Calculated properties

PET-OMat-S (machine-learned potential) gives monoclinic MnPt2Cu6(100) surface (C2/m) (film thickness 21.0 Å) (remark: not the ground state) a surface formation energy of 1.70 J m-2. r²SCAN predicts that trigonal Hf2Ti3N4(10-13) surface (P-3m1) has a surface formation energy of 1.67 J m-2. r2SCAN+rVV10 predicts that the (11-20) surface of CsNO3 (R3m) has a surface formation energy of 0.27 J m-2. r²SCAN predicts that the (010) surface of BaGa2Si4 (Cmc21) has a surface formation energy of 0.96 J m-2.